Task: estimate the r²SCAN result for Sm3InS6 [Pnnm].
Answer: unit cell volume 894.4 Å³ and number of atoms in the cell 40

Q: What does GGA-PBEsol give for In4Al2P3As3 [Cm]?
A: The unit cell volume (Z = 2) is 598.7 Å³.

Task: estimate the rVV10 result for C54H58Ge2 [P-1].
Answer: unit cell volume (114 atoms) 1054 Å³

Q: What does HISS give for InGaPSb [P3m1]?
A: The unit cell volume is 106.8 Å³ and the number of formula units Z is 1.

Q: What does r²SCAN give for ZrNF [P2_1/c]?
A: The unit cell volume (12 atoms) is 152.0 Å³.

Q: What does r²SCAN give for CsMoS2 [P-43m]?
A: The unit cell volume is 735.8 Å³ and the number of atoms in the cell is 16.

Q: What does r²SCAN give for Pt5AlSi [P4/mmm]?
A: The unit cell volume (7 atoms) is 105.5 Å³ and the volume per atom is 15.07 Å³.

Task: estimate the mBEEF result for NiAl2 [P2_1/m].
Answer: unit cell volume 79.44 Å³ and number of atoms in the cell 6

Task: estimate the r2SCANh result for Cd4Ga3Al5S16 [R-3m].
Answer: unit cell volume (hexagonal axes) 1651 Å³ and number of formula units Z 3

Q: What does r2SCAN+rVV10 give for HfZnP [P3m1]?
A: The unit cell volume is 1356 Å³, the number of formula units Z is 26 and the volume per atom is 17.38 Å³.

Q: What does r²SCAN give for TaWSi4 [C2/m]?
A: The unit cell volume (12 atoms) is 167.3 Å³.

Task: estimate the r2SCAN+rVV10 result for Li3GaF6 [Ia-3].
Answer: unit cell volume (Z = 8) 790.4 Å³ and volume per atom 9.880 Å³

Q: What does GGA-PBEsol give for CdMn2O4 [I4_1/a] (remark: not the ground state)?
A: The unit cell volume is 330.9 Å³, the number of formula units Z is 4 and the volume per atom is 11.82 Å³.

Q: What does GGA-PBEsol give for Mg2AgHg3 [R-3m]?
A: The unit cell volume (hexagonal axes) is 383.3 Å³, the number of atoms in the cell is 18 and the volume per atom is 21.30 Å³.

Q: What does HSE12+SOC give for LaAgZnGa2 [I-4m2]?
A: The unit cell volume (10 atoms) is 205.9 Å³.

Task: estimate the HISS result for MnPd2Pt2Zn3 [Pmmm].
Answer: unit cell volume 115.4 Å³ and number of formula units Z 1

Q: What does GGA-PBEsol give for SrCd2P2 [P-3m1]?
A: The unit cell volume (Z = 1) is 115.9 Å³ and the volume per atom is 23.18 Å³.

Q: What does r2SCAN+U give for MnW2O6 [P42/mnm]?
A: The unit cell volume is 202.9 Å³ and the number of formula units Z is 2.

Task: estimate the r²SCAN result for TiRh2Pd2 [Cmmm].
Answer: unit cell volume (Z = 4) 286.8 Å³ and volume per atom 14.34 Å³

Q: What does PBE0 give for MnP-type PdGe [Pnma]?
A: The unit cell volume is 127.8 Å³ and the number of formula units Z is 4.

Q: What does GGA-PBEsol give for Sc2Hf2Ir3 [C2/m]?
A: The unit cell volume is 261.0 Å³, the number of atoms in the cell is 14 and the volume per atom is 18.64 Å³.

Task: estimate the r2SCAN+D3(BJ)+SOC result for MoZnSb [I4mm].
Answer: unit cell volume (6 atoms) 100.5 Å³ and volume per atom 16.75 Å³

Task: estimate the GGA-PBEsol result for BaPbFeNbO6 [F-43m].
Answer: unit cell volume 517.1 Å³ and number of atoms in the cell 40

Q: What does r²SCAN give for MgHg2Hf3Ti3Ag3 [Cmm2]?
A: The unit cell volume is 459.1 Å³ and the number of formula units Z is 2.

Q: What does HSE give for Mg2HgCdSe4 [P31m]?
A: The unit cell volume is 666.7 Å³ and the number of formula units Z is 3.

Q: What does WC give for Ca3Ag2Al [Cmmm]?
A: The unit cell volume (12 atoms) is 293.7 Å³ and the volume per atom is 24.47 Å³.

Task: estimate the MACE-MPA-0 (machine-learned potential) result for Rb4RuO4 [C2/m].
Answer: unit cell volume (18 atoms) 402.8 Å³

Q: What does r2SCAN+rVV10 give for Mg2P2Se6 [C2/m]?
A: The unit cell volume (20 atoms) is 482.2 Å³.

Q: What does r²SCAN give for Ca3TeSe2 [Fddd]?
A: The unit cell volume (Z = 16) is 2706 Å³.

Q: What does EAM (force field) give for AgW [Pm-3m]?
A: The unit cell volume is 32.97 Å³, the number of formula units Z is 1 and the volume per atom is 16.48 Å³.

Task: estimate the rigid-ion Morse (force field) result for SnSi2O6 [C2].
Answer: unit cell volume (Z = 2) 266.7 Å³

Q: What does r²SCAN give for Ca3Fe2O6 [R-3c]?
A: The unit cell volume (hexagonal axes, 66 atoms) is 748.8 Å³ and the volume per atom is 11.35 Å³.